| crystal | space group | theory | total spin moment [μB per formula unit] |
|---|---|---|---|
| EuBeP | No. 187 | r2SCAN | 7.60 |